InSiS3 (space group R-3)
functional: the Bethe-Salpeter equation for an X-ray absorption spectrum (on r2SCAN's bands)
S K-edge XANES first-peak cross section (BSE): 0.26 Mb